At the r²SCAN level, ScMg3Pd2 [#26] shows an interband ε_2 at 0.5 eV of 97, an interband ε_2 at 0.75 eV of 60, an interband ε_2 at 1 eV of 40, an interband ε_2 at 1.25 eV of 29, an interband ε_2 at 1.5 eV of 22 and an interband ε_2 at 2 eV of 14.
At the r²SCAN level, Pd8InGe2 [#12] shows an atomic volume of 16.0 Å³/atom.
At the GGA-PBEsol level, ordered Y2Si0.75Ge1.25O7 [#1] (remark: doubtful) shows a direction-averaged hole mass m_h (harmonic mean) of 5.303 m₀.
According to r2SCAN+rVV10, CaPaBr6 [#12] has a computed E_g (direct) of 1.15 eV and a computed E_gap with SO coupling of 0.96 eV.